Calculated properties

| Crystal | Symmetry | Case | Functional | Result |
|---|---|---|---|---|
| RuAl₂ | #70 | Y_Ru, substituted fraction x = 1/8 | DFT-r2SCAN | calculated occupied-unoccupied gap 0.000 eV |
| platinum disulfide | #227 | S_Pt⁰, 24 atoms per supercell | DFT-r2SCAN | calculated occupied-unoccupied gap 0.538 eV |
| InGaAsSb | #156 | - | DFT-r2SCAN | calculated occupied-unoccupied gap 0.108 eV |
| LiInI₄O₁₂ | - | Sn_I (site 2 of 2) in a sheet, substituted fraction x = 1/8 | HISS | calculated occupied-unoccupied gap 3.661 eV; total magnetization of the cell 1 μB; highest spin moment of any atom 0.869 μB |
| copper indium telluride | #122 | As_In, substituted fraction x = 1/8 | DFT (LDA) | calculated occupied-unoccupied gap 0.124 eV |
| rhombohedral lanthanum gallate | #167 | Nd_La, substituted fraction x = 1/6 | DFT-HSE06 | calculated occupied-unoccupied gap 5.264 eV; total magnetization of the cell 3 μB; highest spin moment of any atom 2.903 μB |
| In₅AlAs₄Sb₂ | #156 | - | WC | calculated occupied-unoccupied gap 0.000 eV |
| Sn2S3Se | P3m1 | neutral Se vacancy, 24-atom cell | rev-vdW-DF2 | calculated occupied-unoccupied gap 0.099 eV |
| In₂B₅N₇ | #8 | Cd_In (site 2 of 2), dopant: Cd, 25% | AM05 | calculated occupied-unoccupied gap 0.000 eV |
| AgCd2TlS4 | I-42m | - | DFT-HSE06 | calculated occupied-unoccupied gap 1.165 eV |
| SrPdTe | P63/mmc | - | DFT-r2SCAN | calculated occupied-unoccupied gap 0.089 eV |
| ilmenite lithium niobate | - | Ta_Li, substituted fraction x = 1/8 | M05-2X | calculated occupied-unoccupied gap 4.014 eV |